Calculated properties

V₄Ru₃Ir intermetallic [No. 47] by r2SCAN + spin-orbit coupling -> magnetic anisotropy constant K 0.36 MJ/m³, E_MAE 0.061 meV per magnetic atom, magnetic anisotropy field H_K 1.9 T, magnetic hardness parameter √(K/(μ₀M_s²)) 1.44, theoretical maximum energy product 43 kJ/m³, spin contribution to the magnetization 0.47 T
CaCrF4 [I4/mcm] by r2SCAN + spin-orbit coupling -> magnetic anisotropy constant K -0.44 MJ/m³, E_MAE -0.22 meV per magnetic atom, spin contribution to the magnetization 0.60 T
Ca3MnO4 [Cmmm] by r2SCAN + spin-orbit coupling -> magnetic anisotropy constant K 0.013 MJ/m³, E_MAE 0.0084 meV per magnetic atom
Ba2InF8 [C2/m] by r2SCAN + spin-orbit coupling -> magnetic anisotropy constant K 0.029 MJ/m³, E_MAE 0.015 meV per magnetic atom, spin contribution to the magnetization 0.07 T
Tl₂MnGeTe₄ [No. 121] by r2SCAN + spin-orbit coupling -> magnetic anisotropy constant K 0.051 MJ/m³, E_MAE 0.080 meV per magnetic atom
BaCoTeO₆ [No. 5] by r2SCAN + spin-orbit coupling -> magnetic anisotropy constant K 0.25 MJ/m³, E_MAE 0.21 meV per magnetic atom
C26H24MnN6O2S2 [P-1] by r2SCAN + spin-orbit coupling -> magnetic anisotropy constant K 0.010 MJ/m³, E_MAE 0.037 meV per magnetic atom
Ni₃PdPt intermetallic [No. 12] by r2SCAN + spin-orbit coupling -> magnetic anisotropy constant K 0.98 MJ/m³, E_MAE 0.13 meV per magnetic atom, magnetic anisotropy field H_K 4.3 T, magnetic hardness parameter √(K/(μ₀M_s²)) 1.95, theoretical maximum energy product 64 kJ/m³, spin contribution to the magnetization 0.57 T
Mn₄GaGeC₂ [No. 187] by r2SCAN + spin-orbit coupling -> magnetic anisotropy constant K -0.42 MJ/m³, E_MAE -0.060 meV per magnetic atom, spin contribution to the magnetization 0.61 T
potassium hexachloromanganate(IV) [No. 225] by r2SCAN + spin-orbit coupling -> magnetic anisotropy constant K -0.0079 MJ/m³, E_MAE -0.011 meV per magnetic atom
YMn₂PN [No. 63] by r2SCAN + spin-orbit coupling -> magnetic anisotropy constant K 0.15 MJ/m³, E_MAE 0.032 meV per magnetic atom
titanium manganese phosphide Ti₆MnP₂ [No. 189] by r2SCAN + spin-orbit coupling -> magnetic anisotropy constant K 0.084 MJ/m³, E_MAE 0.070 meV per magnetic atom, magnetic anisotropy field H_K 0.74 T, magnetic hardness parameter √(K/(μ₀M_s²)) 1.15, theoretical maximum energy product 16 kJ/m³, spin contribution to the magnetization 0.28 T
Hf₃CoRu₂ intermetallic [No. 123] by r2SCAN + spin-orbit coupling -> magnetic anisotropy constant K 0.64 MJ/m³, E_MAE 0.40 meV per magnetic atom, spin contribution to the magnetization 0.13 T
yttrium manganese germanide YMn₂Ge₂ [No. 139] by r2SCAN + spin-orbit coupling -> magnetic anisotropy constant K 0.60 MJ/m³, E_MAE 0.17 meV per magnetic atom
Li4GaCr3O8 [P2/m] by r2SCAN + spin-orbit coupling -> magnetic anisotropy constant K 0.18 MJ/m³, E_MAE 0.053 meV per magnetic atom
Mn₄Se₅S [No. 12] by r2SCAN + spin-orbit coupling -> magnetic anisotropy constant K 0.23 MJ/m³, E_MAE 0.074 meV per magnetic atom, magnetic anisotropy field H_K 0.64 T, magnetic hardness parameter √(K/(μ₀M_s²)) 0.60, theoretical maximum energy product 158 kJ/m³, spin contribution to the magnetization 0.89 T